Formula & Symmetry & Method & Unit cell volume (Z = 2) [Å³] \\
\hline
Si4 Y1 Zr3 & Pmma & DFT (r2SCAN) & 296.8 \\